According to r2SCAN meta-GGA, Sr2PdSi2 (space group C2/m, monoclinic) has a distance to the convex hull of 66 meV per atom, a cohesive energy per atom of 4.04 eV/atom, a density of states at the Fermi energy of 0.54 per eV per atom, a γ_bare of 6.40 mJ/(mol K²) and a theoretical density of 4.47 g/cm^3.
According to r2SCAN meta-GGA, Mn2Co21B6 (space group Fm-3m, cubic) has a vibrational contribution to the entropy at 50 K of 32 J/(mol K), a vibrational contribution to the entropy at 100 K of 165 J/(mol K), a vibrational contribution to the entropy at 200 K of 461 J/(mol K), a vibrational contribution to the entropy at 298 K of 693 J/(mol K), a vibrational contribution to the entropy at 600 K of 1157 J/(mol K) and a vibrational contribution to the entropy at 1000 K of 1517 J/(mol K).
According to r2SCAN+rVV10, EuYCl4 (space group C2/c, monoclinic) has a distance to the convex hull of 52 meV per atom, a cohesive energy per atom of 4.59 eV/atom, a density of states at the Fermi energy of 0.07 per eV per atom, a γ_bare of 0.96 mJ/(mol K²) and a theoretical density of 4.28 g/cm^3.
At the r2SCAN meta-GGA level, HfNb2Mo2 (space group Cmcm) shows a distance to the convex hull of 65 meV per atom, a cohesive energy per atom of 6.15 eV/atom, a density of states at the Fermi energy of 1.08 per eV per atom, a γ_bare of 12.75 mJ/(mol K²), a theoretical density of 10.49 g/cm^3 and a SOC-corrected formation energy of -0.055 eV/atom.
According to PBEsol+DMFT, the (001) surface of ScFeGe (space group I4/mmm) (12.5 Å film) has a Sommerfeld parameter γ of 4.134 mJ/(mol K²).
According to PBEsol+DMFT, PrFeGe2 (space group Cmcm, orthorhombic) has a Sommerfeld parameter γ of 7.696 mJ/(mol K²).
According to r2SCAN+rVV10, a-YSiOx (Y:Si = 71:29) (remark: a learned potential made the glass) has a phonon entropy Sph (T = 300 K) of 2.30 k_B per atom and a phonon zero-point energy of 73.6 meV per atom.
At the PBEsol+DMFT level, D019 Fe3Ge (space group P63/mmc) shows a Sommerfeld parameter γ of 113.60 mJ/(mol K²).
According to PBEsol+DMFT, NiSnBi (space group R-3m, rhombohedral) has a Sommerfeld parameter γ of 2.637 mJ/(mol K²).
According to r2SCAN meta-GGA, ordered YPd2Sn0.5Ge1.5 (space group P-4m2, tetragonal) has a distance to the convex hull of 52 meV per atom, a cohesive energy per atom of 4.74 eV/atom, a density of states at the Fermi energy of 0.52 per eV per atom, a γ_bare of 6.10 mJ/(mol K²), a theoretical density of 8.20 g/cm^3 and a SOC-corrected formation energy of -0.782 eV/atom.
At the r2SCAN meta-GGA level, Cr2Ni6Pd (space group C2/m) shows a distance to the convex hull of 75 meV per atom, a cohesive energy per atom of 4.29 eV/atom, a density of states at the Fermi energy of 1.09 per eV per atom, a γ_bare of 23.13 mJ/(mol K²) and a theoretical density of 9.05 g/cm^3.
At the PBEsol+DMFT level, a (11-20) slab of TiV2C2 (about 7 Å thick (on the ordered crystal's own axes)) shows a Sommerfeld parameter γ of 10.550 mJ/(mol K²).
At the r2SCAN meta-GGA level, Ba2Ga3Al4Sn (space group P-4m2, tetragonal) shows a distance to the convex hull of 37 meV per atom, a cohesive energy per atom of 3.42 eV/atom, a density of states at the Fermi energy of 0.23 per eV per atom, a γ_bare of 5.3 mJ/(mol K²), a theoretical density of 4.96 g/cm^3 and a SOC-corrected formation energy of -0.396 eV/atom.
At the r2SCAN meta-GGA level, LaYFe10 (space group Pmmm, orthorhombic) shows a distance to the convex hull of 74 meV per atom, a cohesive energy per atom of 4.49 eV/atom, a density of states at the Fermi energy of 0.77 per eV per atom, a γ_bare of 21.8 mJ/(mol K²) and a theoretical density of 7.04 g/cm^3.
According to r2SCAN meta-GGA, Co–Cu–Nb–Ti–Zr amorphous alloy (43 at.% Co, 14.2 at.% Cu, 14.2 at.% Nb, 14.2 at.% Ti and 14.2 at.% Zr) (remark: a learned potential made the glass) has a phonon entropy Sph (T = 300 K) of 3.94 k_B per atom and a phonon zero-point energy of 31.9 meV per atom.
According to r2SCAN meta-GGA, DyNiB4 (space group I4/mmm) has a vibrational contribution to the entropy at 50 K of 5.4 J/(mol K), a vibrational contribution to the entropy at 100 K of 21.6 J/(mol K), a vibrational contribution to the entropy at 200 K of 58.2 J/(mol K), a vibrational contribution to the entropy at 298 K of 91.8 J/(mol K), a vibrational contribution to the entropy at 600 K of 172.8 J/(mol K) and a vibrational contribution to the entropy at 1000 K of 243.0 J/(mol K).
According to r2SCAN meta-GGA, Y2Zr2GaSb (space group I4mm, tetragonal) has a distance to the convex hull of 44 meV per atom, a cohesive energy per atom of 4.88 eV/atom, a density of states at the Fermi energy of 0.85 per eV per atom, a γ_bare of 12.00 mJ/(mol K²), a theoretical density of 6.13 g/cm^3 and a SOC-corrected formation energy of -0.717 eV/atom.
At the r2SCAN meta-GGA level, La2NCl (space group R-3m, rhombohedral) shows a distance to the convex hull of 0.0 meV per atom, a cohesive energy per atom of 5.34 eV/atom, a density of states at the Fermi energy of 0.26 per eV per atom, a γ_bare of 2.44 mJ/(mol K²) and a theoretical density of 6.17 g/cm^3.
At the r2SCAN meta-GGA level, PtAgAu4 (space group Cmmm, orthorhombic) shows a distance to the convex hull of 18 meV per atom, a cohesive energy per atom of 3.73 eV/atom, a density of states at the Fermi energy of 0.26 per eV per atom, a γ_bare of 3.72 mJ/(mol K²), a theoretical density of 17.7 g/cm^3 and a SOC-corrected formation energy of -0.017 eV/atom.
At the r2SCAN meta-GGA level, BaPdAl (space group P213, cubic) shows a distance to the convex hull of 2 meV per atom, a cohesive energy per atom of 3.89 eV/atom, a density of states at the Fermi energy of 0.64 per eV per atom, a γ_bare of 4.56 mJ/(mol K²) and a theoretical density of 5.40 g/cm^3.
At the PBEsol+DMFT level, YFe2S6 (space group P-31m, trigonal) shows a Sommerfeld parameter γ of 30.816 mJ/(mol K²).
According to a learned potential, harmonic, at constant volume, on a structure that the potential relaxed and DFT didn't, Na2SbBr5 (space group P-1, triclinic) has a lattice specific heat Cv at 298 K (harmonic phonons, ML potential) of 193.6 J/(mol K).
At the r2SCAN+rVV10, harmonic, at constant volume level, Tb5ZnTe4 (space group I4/m, tetragonal) shows a molar heat capacity at constant volume at 298 K (harmonic, r²SCAN) of 243 J/(mol K).
At the PBEsol+DMFT level, Fe3GaN (space group Cmcm) (+1.5% biaxial strain in the (001) plane) shows a Sommerfeld parameter γ of 109.80 mJ/(mol K²).
At the r2SCAN meta-GGA level, ordered SrSe0.5Te0.5 (space group R-3m, rhombohedral) shows an entropy (298.15 K) of 86.38 J/(mol K).
At the PBEsol+DMFT level, the (10-10) Y2RhGa3 surface (space group P63/mmc, hexagonal) (4.7 Å film) shows a Sommerfeld parameter γ of 14.226 mJ/(mol K²).
At the PBEsol+DMFT level, ordered Ta0.5Nb0.5N (space group Pmma, orthorhombic) shows a Sommerfeld parameter γ of 0.996 mJ/(mol K²).
At the r2SCAN+rVV10 level, RbErZnTe3 (space group Cmcm, orthorhombic) shows a constant-volume heat capacity at 50 K of 82.8 J/(mol K), a constant-volume heat capacity at 100 K of 124.8 J/(mol K), a constant-volume heat capacity at 200 K of 142.8 J/(mol K), a constant-volume heat capacity at 298 K of 146.4 J/(mol K), a constant-volume heat capacity at 600 K of 148.8 J/(mol K) and a constant-volume heat capacity at 1000 K of 149.4 J/(mol K).
At the r2SCAN meta-GGA level, BaSO3 (space group P21/m, monoclinic) shows a lowest ω_opt(Γ) (< 0 if imaginary) of 77.88 cm-1, a mean linear expansion coefficient α at 300 K of 17.95 ppm/K, a Gruneisen gamma at 300 K of 1.540, a heat capacity Cp at 300 K of 94.80 J/(mol K) and an entropy (298.15 K) of 119.35 J/(mol K).
At the r2SCAN meta-GGA level, Cu2Sn3 (space group R-3c) shows a distance to the convex hull of 105 meV per atom, a cohesive energy per atom of 3.41 eV/atom, a density of states at the Fermi energy of 0.39 per eV per atom, a γ_bare of 4.60 mJ/(mol K²), a theoretical density of 7.63 g/cm^3 and a SOC-corrected formation energy of 0.108 eV/atom.
According to harmonic phonons in HSE06 (as a correction to r2SCAN's), Li2O (space group Fm-3m, cubic) (element: O) has a HSE06 ratio of the top to the bottom of the first phonon gap (1 if gapless) of 1, a HSE06 zero-point energy of 82.3 meV per atom, a vibrational contribution to the entropy at T = 298 K at the HSE06 level of 36.0 J/(mol K), a CV (298 K, harmonic, HSE06) of 51.6 J/(mol K), a HSE06 oxygen phonon band center of 391 cm-1 and an O mean force constant ⟨F⟩ from HSE06 of 157 N/m. Experiment gives it a standard entropy of 37.7 J/(mol K) (cubic, 298 K) and a heat capacity of 54.1 J/(mol K) (298 K).
According to PBEsol+DMFT, Co6Ni2AgAl6 (space group Fmmm, orthorhombic) has a Sommerfeld parameter γ of 80.67 mJ/(mol K²).